{"formula": "Co3 Fe6 Mn1 Ni6", "sg": "I4mm", "xc": "PBEsol", "remark": "doubtful: the cells may be in different spin or electronic states, so their differences needn't come from the stated change", "formation energy referenced to the P4mm phases of Mn2Fe3Ni3 and Co2Fe3Ni3 [meV atom⁻¹]": 41.15}